First-principles data

orthorhombic Ni3V2O8 (space group No. 64) was studied in LDA, where its unit cell volume (Z = 4) equals 512.7 Å³.

orthorhombic CaRhSi2 (space group No. 63) was studied in PBEsol, where its unit cell volume (Z = 4) equals 285.1 Å³.

orthorhombic Ru2VO7 (space group No. 62) was studied in r2SCAN+rVV10, where its unit cell volume equals 451.2 Å³, its number of atoms in the cell equals 40 and its volume per atom equals 11.28 Å³.

Within r2SCAN+rVV10, rhombohedral GeS (space group No. 166) is found to have a unit cell volume (hexagonal axes, Z = 6) of 254.8 Å³.